First-principles data

At the r2SCAN+U level, orthorhombic CoGa2O4 in Imma, No. 74 (T/K = 300) shows a frequency at 50% cumulative lattice thermal conductivity for 100 nm grains of 110 1/cm and a frequency at 90% cumulative lattice thermal conductivity for 100 nm grains of 270 1/cm.